Computed values

Within r²SCAN, Rh4MgY2Si3 (P-4m2, tetragonal) is found to have an EFG Vzz (Y) of 3.61 ×10²¹ V/m², an Y quadrupolar asymmetry parameter ηQ of 0.18, an EFG Vzz (Mg) of 0.29 ×10²¹ V/m², a Mg quadrupolar asymmetry parameter ηQ of 0.00, an unsigned quadrupole coupling constant (QCC) of Mg of 1.39 MHz and a highest Mg NQR frequency of 0.418 MHz.
Within r²SCAN, Ca2Zn2In (Immm) is found to have an EFG Vzz (Ca) of 0.93 ×10²¹ V/m², a Ca quadrupolar asymmetry parameter ηQ of 0.09, an unsigned quadrupole coupling constant (QCC) of Ca of 0.919 MHz, a highest Ca NQR frequency of 0.197 MHz, an EFG Vzz (Zn) of 2.15 ×10²¹ V/m² and a Zn quadrupolar asymmetry parameter ηQ of 0.65.
Within r²SCAN, petzite (AuAg3Te2) is found to have an EFG Vzz (Ag) of -1.97 ×10²¹ V/m², an Ag quadrupolar asymmetry parameter ηQ of 0.96, an EFG Vzz (Te) of 9.50 ×10²¹ V/m² and a Te quadrupolar asymmetry parameter ηQ of 0.00.
Within r2SCAN+rVV10, 1T-TiSeS (P3m1, trigonal) is found to have an EFG Vzz (S) of -0.17 ×10²¹ V/m², a S quadrupolar asymmetry parameter ηQ of 0.00, an unsigned quadrupole coupling constant (QCC) of S of 0.278 MHz and a highest S NQR frequency of 0.139 MHz.
CuLaSb2 (P4/nmm, tetragonal) was studied in r2SCAN+rVV10, where its EFG Vzz (La) equals 1.19 ×10²¹ V/m², its La quadrupolar asymmetry parameter ηQ equals 0.00, its unsigned quadrupole coupling constant (QCC) of La equals 5.95 MHz, its highest La NQR frequency equals 1.28 MHz, its EFG Vzz (Cu) equals -0.16 ×10²¹ V/m² and its Cu quadrupolar asymmetry parameter ηQ equals 0.00.
Within r²SCAN, Ru4LaP4 (P4/mmm, tetragonal) is found to have an EFG Vzz (La) of -10.8 ×10²¹ V/m², a La quadrupolar asymmetry parameter ηQ of 0.00, an unsigned quadrupole coupling constant (QCC) of La of 53.9 MHz, a highest La NQR frequency of 11.5 MHz, an EFG Vzz (Ru) of 6.21 ×10²¹ V/m² and a Ru quadrupolar asymmetry parameter ηQ of 0.32.
Within r2SCAN+U, FeCrO3 (R-3) is found to have an EFG Vzz (Fe) of 2.36 ×10²¹ V/m², a Fe quadrupolar asymmetry parameter ηQ of 0.00, an EFG Vzz (Cr) of 0.72 ×10²¹ V/m², a Cr quadrupolar asymmetry parameter ηQ of 0.00, an unsigned quadrupole coupling constant (QCC) of Cr of 2.60 MHz and a highest Cr NQR frequency of 1.30 MHz.
Within r2SCAN+U, FeCuAsO6 (C2/c, monoclinic) is found to have an EFG Vzz (Cu) of -21.2 ×10²¹ V/m², a Cu quadrupolar asymmetry parameter ηQ of 0.05, an unsigned quadrupole coupling constant (QCC) of Cu of 113 MHz, a highest Cu NQR frequency of 56.5 MHz, an EFG Vzz (Fe) of 2.18 ×10²¹ V/m² and a Fe quadrupolar asymmetry parameter ηQ of 0.35.
Within r2SCAN+rVV10, RaIF (P4/nmm, tetragonal) is found to have an EFG Vzz (F) of -0.97 ×10²¹ V/m² and a F quadrupolar asymmetry parameter ηQ of 0.00.
ordered AgSn0.5Ge0.5S2 (Ama2, orthorhombic) was studied in r²SCAN, where its EFG Vzz (Ag) equals 13.7 ×10²¹ V/m², its Ag quadrupolar asymmetry parameter ηQ equals 0.79, its EFG Vzz (Sn) equals 5.65 ×10²¹ V/m², its Sn quadrupolar asymmetry parameter ηQ equals 0.57, its EFG Vzz (Ge) equals -3.11 ×10²¹ V/m² and its Ge quadrupolar asymmetry parameter ηQ equals 0.71.
Within r²SCAN, PdAu8Zn2 (C2/m) is found to have an EFG Vzz (Pd) of 0.87 ×10²¹ V/m², a Pd quadrupolar asymmetry parameter ηQ of 0.75, an unsigned quadrupole coupling constant (QCC) of Pd of 13.9 MHz, a highest Pd NQR frequency of 3.82 MHz, an EFG Vzz (Zn) of 1.69 ×10²¹ V/m² and a Zn quadrupolar asymmetry parameter ηQ of 0.91.
Within r2SCAN+rVV10, HfNbTe4 (P-3m1) is found to have an EFG Vzz (Hf) of -12.0 ×10²¹ V/m², a Hf quadrupolar asymmetry parameter ηQ of 0.00, an unsigned quadrupole coupling constant (QCC) of Hf of 979 MHz, a highest Hf NQR frequency of 210 MHz, an EFG Vzz (Nb) of -8.00 ×10²¹ V/m² and a Nb quadrupolar asymmetry parameter ηQ of 0.00.
SrPbHg2F8 (I-4m2) was studied in r²SCAN, where its EFG Vzz (F) equals -3.65 ×10²¹ V/m² and its F quadrupolar asymmetry parameter ηQ equals 0.78.
Ga2CaBa2 (R-3m, rhombohedral) was studied in r²SCAN, where its EFG Vzz (Ba) equals -0.19 ×10²¹ V/m², its Ba quadrupolar asymmetry parameter ηQ equals 0.00, its unsigned quadrupole coupling constant (QCC) of Ba equals 1.06 MHz, its highest Ba NQR frequency equals 0.529 MHz, its EFG Vzz (Ca) equals 0.40 ×10²¹ V/m² and its Ca quadrupolar asymmetry parameter ηQ equals 0.00.
TaPu2Ca3N6 (C2/m, monoclinic) was studied in r²SCAN, where its EFG Vzz (Ta) equals -5.29 ×10²¹ V/m², its Ta quadrupolar asymmetry parameter ηQ equals 0.13, its unsigned quadrupole coupling constant (QCC) of Ta equals 405 MHz and its highest Ta NQR frequency equals 86.7 MHz.
KPbTaSe4 (P21/m) was studied in r2SCAN+rVV10, where its EFG Vzz (Ta) equals -7.24 ×10²¹ V/m², its Ta quadrupolar asymmetry parameter ηQ equals 0.71, its unsigned quadrupole coupling constant (QCC) of Ta equals 555 MHz and its highest Ta NQR frequency equals 113 MHz.
sodalite-type Sr4Al6O16S (I-43m, cubic) was studied in r²SCAN, where its EFG Vzz (Sr) equals 7.55 ×10²¹ V/m², its Sr quadrupolar asymmetry parameter ηQ equals 0.00, its unsigned quadrupole coupling constant (QCC) of Sr equals 55.7 MHz, its highest Sr NQR frequency equals 9.28 MHz, its EFG Vzz (Al) equals 1.57 ×10²¹ V/m² and its Al quadrupolar asymmetry parameter ηQ equals 0.00.
Within r²SCAN, Ni3MgB (Pm-3m, cubic) is found to have an EFG Vzz (Mg) of 0.00 ×10²¹ V/m², an EFG Vzz (Ni) of 1.79 ×10²¹ V/m², a Ni quadrupolar asymmetry parameter ηQ of 0.00, an unsigned quadrupole coupling constant (QCC) of Ni of 7.02 MHz, a highest Ni NQR frequency of 3.51 MHz and an EFG Vzz (B) of 0.00 ×10²¹ V/m².
Within r2SCAN+rVV10, PbSrK2Br6 (P21/c, monoclinic) is found to have an EFG Vzz (K) of -0.99 ×10²¹ V/m², a K quadrupolar asymmetry parameter ηQ of 0.72, an unsigned quadrupole coupling constant (QCC) of K of 1.44 MHz, a highest K NQR frequency of 0.780 MHz, an EFG Vzz (Sr) of 0.76 ×10²¹ V/m² and a Sr quadrupolar asymmetry parameter ηQ of 0.74.
IrLaSr2 (P3m1, trigonal) was studied in r²SCAN, where its EFG Vzz (La) equals 3.87 ×10²¹ V/m², its La quadrupolar asymmetry parameter ηQ equals 0.00, its unsigned quadrupole coupling constant (QCC) of La equals 19.3 MHz and its highest La NQR frequency equals 4.14 MHz.
Within r2SCAN+rVV10, SnCuLaSe3 (P21/m, monoclinic) is found to have an EFG Vzz (La) of -4.01 ×10²¹ V/m², a La quadrupolar asymmetry parameter ηQ of 0.77, an unsigned quadrupole coupling constant (QCC) of La of 20.0 MHz, a highest La NQR frequency of 4.01 MHz, an EFG Vzz (Cu) of 1.88 ×10²¹ V/m² and a Cu quadrupolar asymmetry parameter ηQ of 0.57.
Within r²SCAN, Li3CuCl6 (Cmc21) is found to have an EFG Vzz (Cu) of -13.1 ×10²¹ V/m², a Cu quadrupolar asymmetry parameter ηQ of 0.10, an unsigned quadrupole coupling constant (QCC) of Cu of 69.7 MHz and a highest Cu NQR frequency of 34.9 MHz.
Y6Ge2PS3 (C2/m, monoclinic) was studied in r²SCAN, where its EFG Vzz (Ge) equals 0.55 ×10²¹ V/m², its Ge quadrupolar asymmetry parameter ηQ equals 0.39, its unsigned quadrupole coupling constant (QCC) of Ge equals 2.59 MHz, its highest Ge NQR frequency equals 0.426 MHz, its EFG Vzz (P) equals 0.88 ×10²¹ V/m² and its P quadrupolar asymmetry parameter ηQ equals 0.74.
Within r²SCAN, ScAcTeO6 (P312, trigonal) is found to have an EFG Vzz (Te) of 0.66 ×10²¹ V/m², a Te quadrupolar asymmetry parameter ηQ of 0.00, an EFG Vzz (O) of 10.2 ×10²¹ V/m², an O quadrupolar asymmetry parameter ηQ of 0.13, an unsigned quadrupole coupling constant (QCC) of O of 6.30 MHz and a highest O NQR frequency of 1.88 MHz.